Computed values

crystal & space group & functional & remark & result & measured \\
\hline
Hf2Zr2CuAu(102) slab & P4/mmm & r2SCAN & - & specific surface energy 1.9 J m⁻² & - \\
C4H8BrNO2 & P212121 & r²SCAN+rVV10 shifted to the HSE06 gap & - & real part of the refractive index for E ∥ a at 589 nm 1.66; refractive index along the b axis at 589 nm 1.69; refractive index at 589 nm for light polarized along c 1.64 & - \\
PtTiF6 & C2/m & r²SCAN+rVV10 & - & electron effective mass 2.50 m_0 & - \\
Hf4PdCu & Cmmm & r2SCAN & - & calculated VBM–CBM gap 0.0 eV & - \\
LiGaSiO4 & Pna21 & r2SCAN & signs depend on the cell's orientation & piezo constant e15 -0.14 C m⁻²; piezo constant e24 -0.20 C m⁻²; piezo constant e31 -0.11 C m⁻²; piezo constant e32 -0.21 C m⁻²; piezo constant e33 0.69 C m⁻² & - \\
Dy2O3 & R-3c & DD-r²SCANH & 4f levels left out & DD-r2SCANH minimum direct gap minus fundamental gap 0.19 eV & - \\
Zr4N & Cmce & r2SCAN & - & unscreened Drude plasma energy 2.43 eV; lowest of the three principal unscreened plasma energies 2.29 eV; position of the lowest plasmon resonance 16.33 eV; solar absorptivity of the opaque material 44 %; visible light transmission (VLT) through a 10 nm film 24 %; spectral width of the hyperbolic regime 0.00 eV & - \\
In3Ga3As2Sb4 & P3m1 & SevenNet-l3i5 (machine-learned potential) & - & lowest optical phonon frequency at Γ (imaginary shown as negative) 21.43 cm^-1 & - \\
Zr3FeCo8 & R3m & r2SCAN & metallic, and in good metals electrons carry most of the heat & Pugh ratio (K/G) 2.51; longitudinal wave velocity 5.65 km s⁻¹; v_t 2.88 km s⁻¹; mean sound velocity v_m 3.23 km s⁻¹; Debye temperature 405 K; minimum phonon thermal conductivity 1.1 W m⁻¹ K⁻¹ & - \\
β-Al0.5In0.25Ga1.25O3/β-(AlxGa1−x)2O3 (x = 0.375) grown on β-Al0.5In0.25Ga1.25O3(010) & - & a dielectric-dependent hybrid + SOC & this method failed a lab check: barrier for holes & E_v(β-Al0.5In0.25Ga1.25O3) - E_v(β-Al0.75Ga1.25O3) 0.071 eV & - \\
AgCu7F12 & Im-3 & HSE06 & - & maximum absolute local magnetic moment on Cu (atomic-sphere integration) 0.60 μB & - \\
Fe2RuBr8 & C2/m & r²SCAN+U+rVV10 & - & convex hull distance ΔE_hull 90 meV per atom; density ρ 4.52 g cm⁻³ & - \\
La4W3N10 & I4/mmm & r2SCAN & - & reflectance (λ = 450 nm) 38 %; reflectance (λ = 550 nm) 37 %; reflectance (λ = 633 nm) 35 %; reflectance (λ = 650 nm) 34 % & - \\
C6H11BrN2O & P-1 & r²SCAN+rVV10 & - & electron effective mass 14.00 m_0 & - \\
UN & R-3m & r2SCAN & - & bulk modulus 189 GPa & UN (Fm-3m): bulk modulus = 200 GPa \\
InCrBF6 & P1 & LDA+U & - & largest atomic spin magnetic moment 3.700 μB & - \\